First-principles data

[band alignment in G0W0 (on r2SCAN's bands)] CdInAlTe4(102) surface [I-4, tetragonal] (remark: about 0.3 eV more on a face of like energy): surface ionisation energy by G0W0 at the most stable face = 6.55 eV, surface electron affinity by G0W0 at the most stable face = 4.11 eV
[band alignment in G0W0 (on r2SCAN's bands)] lithium orthotantalate (Li3TaO4) [P2/c, monoclinic], (100) facet (remark: about 0.5 eV more on a face of like energy): surface ionisation energy by G0W0 at the most stable face = 7.36 eV, surface electron affinity by G0W0 at the most stable face = 0.16 eV